DFT results

## Ca-Pt-Ag compound Ca5PtAg4 (P4/mmm, tetragonal)
DFT-r2SCAN results
unscreened plasma energy of free electrons: 5.57 eV
lowest plasmon: 10.44 eV
plasmonic quality −ε1/ε2 at 633 nm: 1.2
sunlight absorbed by an opaque piece: 31 %
daylight through a 10 nm film: 48 %
width of hyperbolic range: 0.00 eV